Simulation summary

With r2SCAN+rVV10, we obtain for rhombohedral LiRhO₂(10-14) on a tetragonal PbTiO₃(210) substrate a shortest distance across the interface of 1.94 Å and an interfacial dipole of -0.42 eV.
Calculations on tetragonal Ba₂Nb₅O₉(001) on a hexagonal Al₅C₃N(0001) substrate with r2SCAN+rVV10 yield a shortest distance across the interface of 2.00 Å and an interfacial dipole of -0.66 eV.